Computed values

formula & theory & remark & result \\
\hline
cubic Ba$_{2}$MgWO$_{6}$(110)/tetragonal AlInP$_{2}$(112) [zincblende (110)] & r2SCAN+rVV10 & - & work of separation 0.96 J/m²; shortest distance across 1.80 Å; interface dipole -1.54 eV \\
P-4m2 AlInAs2(100) [zincblende (110)] on I-42d MgSiAs2(101) & r2SCAN+rVV10 & - & work of separation 0.95 J/m²; shortest distance across 2.38 Å; interface dipole 0.09 eV \\
Cc BiScO3(010) on I-42d CuGaS2(101) & r2SCAN+rVV10 & - & work of separation 1.16 J/m²; shortest distance across 1.83 Å \\
P6/mmm TaB2(10-11) on Pbam PbZrO3(100) & r2SCAN+rVV10 & this method failed a lab check: work of separation & work of separation 1.00 J/m² \\
Pm-3m TaIr3(111) on P63/mmc Sc2O2S(0001) & r2SCAN+rVV10 & this method failed a lab check: work of separation & work of separation 1.40 J/m² \\
orthorhombic LaYO$_{3}$(001)/cubic GaSb(110) & r2SCAN+rVV10 & - & work of separation 1.38 J/m²; shortest distance across 1.92 Å; interface dipole -1.84 eV \\
tetragonal PbTiO$_{3}$(210)/tetragonal BaO$_{2}$(001) & r2SCAN+rVV10 & - & work of separation 1.13 J/m²; shortest distance across 1.90 Å; interface dipole 0.91 eV \\
hexagonal C(0001)/orthorhombic TlF$_{3}$(010) & r2SCAN+rVV10 & this method failed a lab check: work of separation & work of separation 0.432 J/m² \\
CuAu-I-type MnPt(101)/orthorhombic SiSe$_{2}$(100) & r2SCAN+rVV10 & this method failed a lab check: work of separation & work of separation 1.23 J/m² \\
hexagonal close-packed Os(10-10)/B1 MgO(100) & r2SCAN+rVV10 & this method failed a lab check: work of separation & work of separation 1.06 J/m² \\
cubic Nb$_{3}$Ge(110)/orthorhombic perovskite GdGaO$_{3}$(100) & r2SCAN+rVV10 & this method failed a lab check: work of separation & work of separation 2.98 J/m² \\
bcc Cs(110)/trigonal MgBr$_{2}$(0001) & r2SCAN+rVV10 & this method failed a lab check: work of separation & work of separation 0.120 J/m² \\
P63/mmc Hf(10-10) on Fm-3m NbN(100) & r2SCAN+rVV10 & - & work of separation 3.84 J/m²; shortest distance across 2.11 Å; contact potential 0.759 eV \\
CdI2-type PdTe$_{2}$(0001)/rhombohedral NiS(02-21) & r2SCAN+rVV10 & - & work of separation 0.86 J/m²; shortest distance across 2.47 Å; contact potential -0.46 eV \\
tetragonal TaO$_{2}$(100)/rhombohedral AlF$_{3}$(01-12) & r2SCAN+rVV10 & this method failed a lab check: work of separation & work of separation 1.49 J/m² \\
Pm-3m Ti3AlC(100) on I41/a BaWO4(001) & r2SCAN+rVV10 & this method failed a lab check: work of separation & work of separation 2.21 J/m² \\